Simulation summary

[DFT-r2SCAN] B2 Be1 C2 in Pmmn, #59, absolute temperature 600 K: ω at 50% κ_ph accumulation = 235 cm-1, ω at 90% κ_ph accumulation = 639 cm-1
[DFT-r2SCAN] Cd1 Mg1 O2 in Pmmn, #59: electron mass parallel to the c-axis = 0.24 mₑ, effective mass of electrons along the crystallographic b axis = 0.27 mₑ, electron m* (∥ a) = 0.30 mₑ
[r2SCAN with HSE06 band edges] perovskite SrBiO3, vacant strontium site (remark: further charges may be stable): (2-/0) defect level above the top of the valence band = 0.56 eV, (2-/0) defect level below the bottom of the conduction band = 0.64 eV
[DFT-r2SCAN] Ca4 S5 Y1 in I4/mmm, #139: daylight transmittance of a 10 nm film = 94 %, hyperbolic spectral bandwidth Δ(ħω) = 0.46 eV, average interband contribution to Im(ε) in the 800–2500 nm range = 4.1
[DFT-r2SCAN] Zr2Ir2Sn in P4/mbm: resistivity–mean free path product along the worst axis = 38.1 ×10⁻¹⁶ Ω m²
[r2SCAN+U] Ca1 Ge2 Mn1 O7 in C2, #5: Curie–Weiss θ = 8.3 K
[DFT-PBEsol] YIr2GaSi in P4/nmm: DOS near E_F (about ±0.4 eV) = 0.510 states/eV per atom
[r2SCAN with HSE06 band edges] breyite (CaSiO3) in P-1, Ca vacancy, site 2i at 0.41 0.77 0.35: (2-/-) defect level above the top of the valence band = 2.40 eV, (2-/-) defect level below the bottom of the conduction band = 4.20 eV
[DFT-PBEsol] Fe2 Pd9 Zr1 in P4/mmm, #123: DOS near E_F (about ±0.4 eV) = 0.870 states/eV per atom, spin polarization ratio near the Fermi energy = -37.01 %, highest spin magnetic moment among all atomic sites = 3.303 μB
[r2SCAN+U] F6 Li1 Ni1 Sr1 in P-31c, #163: average spin moment m_s per Ni site including the moments it induces = 3 μB
[r2SCAN+rVV10] Be1 H1 N1 in P4/nmm, #129: energy above hull (E_hull) = 0.0 meV atom⁻¹, E_coh per atom = 4.58 eV/atom, calculated density = 1.88 g cm⁻³
[r2SCAN+rVV10] As1 Sb3 Sn2 Zn2 in C2, #5: average phonon frequency of the Zn atoms = 143 cm-1, average phonon frequency of the Sn atoms = 129 cm-1, average phonon frequency of the Sb atoms = 124 cm-1, average phonon frequency of the As atoms = 167 cm-1